Within HSE06, Cd4Be3Si3O12Se [P-43n] is found to have an ε∞ of 3.13, a refraction index of 1.77, a birefringence Δn of 0.000, a sub-gap reflectivity R of 0.077 and an αel of 30.6 Å³ per formula unit.

TaGePbOx glass (Ta:Ge:Pb = 52:27:21) was studied in r2SCAN with HSE06's shift (remark: a learned potential made the glass), where its theoretical Tauc gap energy ET equals 4.431 eV and its RI at 633 nm equals 2.041.